Crystal  Symmetry  System  Method  Remark  Result  experiment
CaIn₂Pb₂  C2/m  -  DFT-r2SCAN  -  density 7.95 g/cm³; cohesive energy 2.77 eV/atom; states at Fermi level 0.423 per eV per atom  -
antiperovskite Sc₃BIn  Pm-3m  -  PET-OMAD-S (machine-learned potential)  -  bulk modulus 75 GPa  -
zinc-blende AlP  F-43m  +1.5% biaxial strain in the (001) plane  HSE06@PBE  -  calculated band gap 2.13 eV  unstrained AlP (F-43m): band gap = 2.45 eV (300 K)
CaMnScO₄  C2  -  r2SCAN+U+rVV10  -  density 4.30 g/cm³; energy above competing phases 23 meV/atom  -
K₂NaCl₃  P-3m1  -  the Bethe-Salpeter equation (on r2SCAN's bands, from G0W0's gap)  -  calculated photon energy of the first bright exciton (counted from G0W0's gap) 7.43 eV  -
Mo₃S₅Se  Cm  2D sheet, 2-layer  PBE+D3(BJ)  doubtful  surface ionization energy 5.51 eV  -
Cs₃CuTiS₄  P2/c  -  DFT-r2SCAN  -  formation energy -1.41 eV per atom  -
MnTi2HfO6  R3  -  PET-OMat-S (machine-learned potential)  -  bulk modulus 172 GPa  -
ordered SrSb₀.₅As₀.₅  P31m  -  DFT-HSE06  -  calculated least direct gap 1.21 eV  -
Li₂PdCl₄  C2/m  -  DFT-r2SCAN  without LO-TO splitting  highest zone-center phonon 347 cm⁻¹  -
(001)-oriented BaRu₂P₂ surface  I4/mmm  -  DFT-r2SCAN  -  surface energy 0.78 J/m²  -
kesterite Ag2ZnGeS4  I-4  -  DFT-r2SCAN  -  calculated band gap 1.45 eV  Ag2ZnGeS4 (tetragonal, I-42m): band gap = 2.5 eV